First-principles data

Formula, Method, Remark, Result
Al3Sc(111)/rock salt-type MgO(001) interface, r2SCAN+rVV10, this method failed a lab check: a work of adhesion's change between two substrates, "work of separation 0.73 J/m²; effective work of adhesion min(W_sep, 2γ_metal) 0.73 J/m²; angle of contact 121 deg"
"ScAl3C3(0001) on InGaO3(10-10), fit 2", r2SCAN+rVV10, -, work of separation 2.56 J/m²; shortest distance across the interface 2.04 Å; interfacial dipole energy -1.67 eV
I4/mmm Ba2ZrO4(110) on C2/c Ta2O5(100), r2SCAN+rVV10, -, work of separation 1.51 J/m²; shortest distance across the interface 1.95 Å; interfacial dipole energy -2.06 eV
SrS2(001) on Rb2PtC2(10-10), r2SCAN+rVV10, -, work of separation 0.16 J/m²; shortest distance across the interface 3.23 Å; interfacial dipole energy 2.03 eV
P63mc AlN(11-20) on 4H SiC(11-20), r2SCAN+rVV10, -, work of separation 4.65 J/m²; shortest distance across the interface 1.82 Å; interfacial dipole energy -1.70 eV
Sn(100)/fluorite-type CoSi2(111) interface, r2SCAN+rVV10, -, work of separation 1.79 J/m²; angle of contact 0 deg; interfacial distance 2.18 Å
Ga2S3(010) on SnTe(100), r2SCAN+rVV10, -, work of separation 0.23 J/m²; shortest distance across the interface 2.60 Å; interfacial dipole energy 1.31 eV
ZnIn2Se4(100) on KMgF3(100), r2SCAN+rVV10, -, work of separation 0.173 J/m²; shortest distance across the interface 2.95 Å; interfacial dipole energy -0.150 eV
TiW(100) [bcc (100)] on PtS(101), r2SCAN+rVV10, this method failed a lab check: work of separation, work of separation 4.28 J/m²
Na(100) on tetragonal YSi2(001), r2SCAN+rVV10, -, work of separation 0.970 J/m²; shortest distance across the interface 2.80 Å; work function of Na minus that of YSi2 -1.85 eV
Hf2S(0001) on Li3PO4(100), r2SCAN+rVV10, this method failed a lab check: work of separation, work of separation 0.88 J/m²
Fddd TiGe2(111) on Cc Cu2SiS3(010), r2SCAN+rVV10, this method failed a lab check: work of separation, work of separation 1.05 J/m²
V(111) on Sb2TeSe2(0001), r2SCAN+rVV10, this method failed a lab check: work of separation, work of separation 2.49 J/m²
P-1 Fe3Al2Si3(001) on Fm-3m SnTe(110), r2SCAN+rVV10, -, work of separation 1.80 J/m²; shortest distance across the interface 2.59 Å; interfacial dipole energy -0.08 eV
C2/m MgMoO4(010) on Cmcm Al2TiO5(010), r2SCAN+rVV10, -, work of separation 0.80 J/m²; shortest distance across the interface 1.95 Å; interfacial dipole energy -0.65 eV
Fm-3m NdN(100) on P-62m CaP(10-10), r2SCAN+rVV10, -, work of separation 1.08 J/m²; shortest distance across the interface 2.56 Å; interfacial dipole energy -0.24 eV